{"formula": "Ca2Ga2O5(010)", "sg": "Ima2", "xc": "r2SCAN", "r2SCAN E_ads(NH3, molecular) [eV]": -1.48}
{"formula": "LiMoO3(10-11)", "sg": "R3c", "xc": "r2SCAN", "r2SCAN E_ads(NH3, molecular) [eV]": -1.05}